First-principles data

Zr$_3$NbC$_4$ (R$\bar{3}$m); DFT-r2SCAN; % change in a per 1% change in cell volume 0.34; percent change in lattice parameter c per 1% change in volume 0.33
HfV$_2$WN$_4$ (Pmm2), on the lattice of HfNb2WN4; DFT-PBEsol (remark: doubtful); electrical resistivity at 300 K 96.2 uOhm cm
Pd$_2$Au$_3$Sn$_2$ (C2/m); DFT-r2SCAN; real part of the relative permittivity at 633 nm -13; optical dielectric constant (imaginary part, 633 nm) 16
ordered Cd0.5Hg0.5S0.25Se0.25Te0.5 (#35); PBE0 (remark: doubtful: it includes the strain energy of another functional's geometry); ΔE$_{mix}$ vs. P$\bar{4}$2m Cd$_4$SSeTe$_2$ and P$\bar{4}$2m Hg$_4$SSeTe$_2$ 4.626 meV/atom